DFT results

Calculations on orthorhombic Cu₅AuZn₇ [No. 44] with r2SCAN meta-GGA yield an interband ε2 (0.5 eV) of 124, an interband ε2 (0.75 eV) of 53, an interband ε2 (1 eV) of 32, an interband ε2 (1.25 eV) of 34, an interband ε2 (1.5 eV) of 38 and an interband ε2 (2 eV) of 26. With r2SCAN+rVV10, we obtain for F-43m AlP(100) on I4/mmm BaO2(001) a work of separation of 0.858 J/m², a shortest distance across of 1.67 Å and an interface dipole of 0.823 eV.